Calculated properties

| Compound | Symmetry | System | Method | Remark | Result | lab value |
|---|---|---|---|---|---|---|
| Ti3NbFe | C2/m | - | r²SCAN | - | N(E$_F$) 0.76 per eV per atom | - |
| monoclinic Al2 O7 Ti2 | C2/c, No. 15 | +1.5% uniaxial strain along [001] | rigid-ion Morse (force field) | - | volume per atom 12.1 Å3/atom | - |
| Ta$_{0.73}$Ba$_{0.27}$O$_{2.095}$ glass | - | - | r2SCAN with HSE06's shift | a learned potential made the glass | theoretical Tauc optical gap 4.84 eV; refractive index (633 nm) 2.010 | - |
| tetragonal Cu1 Ga1 Mn1 O4 | P4$_1$22, No. 91 | - | r2SCAN+U | - | magnetic moment 0.43 μB per atom | - |
| orthorhombic Nd3 Ni2 O8 Sr1 | Amm2, No. 38 | - | PBEsol+U, on the structure from r2SCAN+U | - | high-frequency dielectric constant 9.61 | - |
| grossular (Ca$_3$Al$_2$Si$_3$O$_{12}$) | - | silicon-site boron, in the growth that favours it most | r2SCAN with HSE06 band edges | further charges may be stable | defect formation energy at mid-gap 0.93 eV | - |
| orthorhombic Al1 Zr1 | Cmcm, No. 63 | on the lattice of ZrSi | PET-OMat-S (machine-learned potential) | - | minimum optical phonon frequency ω$_{min}$ at the Γ point (imaginary modes negative) 139.4 cm^-1 | - |
| AgGa4GeSb3 | P-43m | - | r2SCAN+D4 | - | D$_{calc}$ 6.01 g/cm^3; formation energy with respect to competing phases 101 meV atom⁻¹; D(E$_F$) 0.07 per eV per atom | - |
| orthorhombic Cr5 Rh6 Zn1 | Immm, No. 71 | - | r²SCAN | - | per-atom electron population of the occupied Cr(3d) states 4.9; occupied Cr 3d band center relative to the Fermi level -1.97 eV; per-atom electron population of the occupied Rh(4d) states 8.4; occupied Rh 4d band center relative to the Fermi level -2.75 eV; per-atom electron population of the occupied Zn(3d) states 9.9; occupied Zn 3d band center relative to the Fermi level -7.13 eV | - |
| monoclinic Ac1 K2 La1 Te4 | P2/m, No. 10 | - | r2SCAN+D3(BJ) | - | minimum optical phonon frequency ω$_{min}$ at the Γ point (imaginary modes negative) 41.74 cm^-1; ε$_∞$ (isotropic average) 5.446; directionally averaged long-wavelength refractive index 2.334 | - |
| orthorhombic C2 Pt1 Sc4 | Cmcm, No. 63 | - | r²SCAN | - | bulk modulus 126 GPa | - |
| orthorhombic Ge1 N2 Sr2 | Cmce, No. 64 | - | r²SCAN | - | solar absorptance of an opaque sample 73 %; luminous transmittance of a 10 nm thick film 74 %; energy width ΔE of the hyperbolic window 0.56 eV; interband ε$_2$ averaged over 800–2500 nm 4.1 | - |
| Ru(0001)/NaNO$_3$(0001) stack, lattice match 2 | - | - | r2SCAN+rVV10 | - | d$_{min}$ (film–substrate) 2.01 angstrom; interface dipole (ID) 0.509 eV | - |
| CuAl3P2Se2 | P-4m2 | - | HSE06+SOC | - | intrinsic σ/τ at 900 K 0.00011 ×10¹⁸ per Ω m s | - |
| hexagonal Cu1 La1 P1 | P6$_3$/mmc, No. 194 | - | SevenNet-0 (machine-learned potential) | - | minimum optical phonon frequency ω$_{min}$ at the Γ point (imaginary modes negative) 51.16 cm^-1 | - |
| trigonal F6 Hg2 Re1 | P$\bar{3}$1m, No. 162 | - | HSE | - | theoretical band gap 0.00 eV | - |
| C5H8AgBrN2 | C2/m | - | r2SCAN+rVV10 | - | per-atom electron population of the occupied Ag(4d) states 9.8; VBM-referenced center of mass of the occupied Ag 4d partial DOS -3.09 eV; per-atom electron population of the occupied C(2p) states 2.9; VBM-referenced center of mass of the occupied C 2p partial DOS -5.78 eV; per-atom electron population of the occupied N(2p) states 3.0; VBM-referenced center of mass of the occupied N 2p partial DOS -6.41 eV | - |
| YRh4Sn | F-43m | - | r²SCAN | - | distance between nearest rhodium atoms 2.60 angstrom; minimum rhodium–tin bond distance d$_{min}$ 3.07 angstrom; minimum yttrium–rhodium bond distance d$_{min}$ 3.08 angstrom | - |
| pyrite-type SnO2 | Pa-3 | - | HSE12s | - | theoretical widest gap in the density of states around E$_F$ 3.283 eV; theoretical energy separation between the highest filled and lowest empty states 3.283 eV | SnO2 (phase not stated): band gap = 3.6 eV (bulk, approximate) |
| rhombohedral Cl2 F1 Pm1 | R3m, No. 160 | - | r2SCAN+rVV10 | - | effective mass of electrons in the (001) plane 0.98 m_e; electron effective mass along the c axis 2.0 m_e | - |
| tetragonal Cd2 In1 Na1 Te4 | I$\bar{4}$2m, No. 121 | - | r2SCAN+rVV10 shifted to the HSE06 gap | - | theoretical blueshift of the absorption onset from the bandgap 0.11 eV; direct absorption onset at α = 10 μm⁻¹ 2.75 eV; direct-transition absorption coefficient α(589 nm) 3.7 per μm; theoretical maximum power conversion efficiency of a 0.5 μm thick solar cell from direct absorption 24.5 % | - |
| tetragonal Be1 Cd3 S4 | I$\bar{4}$2m, No. 121 | cadmium-site bismuth | the study of a defect (r2SCAN, against HSE06's band edges, with one trapped carrier's self-interaction removed) | - | defect formation energy at mid-gap under the most favorable growth conditions 0.69 eV; formation energy of the defect on its preferred site (Fermi level at midgap, most favourable chemical potentials) 0.69 eV | - |
| tetragonal Nb7 Ti1 | I4/mmm, No. 139 | niobium-site tungsten (site 1 of 3), 1 in 28 | r²SCAN | - | unit-cell parameter a 4.662 angstrom; length of lattice vector c 13.11 angstrom; average bond length at the dopant site (8 nearest neighbors) 2.819 angstrom; relative change in mean atomic volume -0.497 % | - |
| monoclinic Ba2 Se4 Si1 | P2$_1$/m, No. 11 | missing selenium atom, site 4f at 0.01 0.51 0.28, in the growth that favours it most | r2SCAN+rVV10 with HSE06 band edges | further charges may be stable | defect formation energy at mid-gap 1.30 eV | - |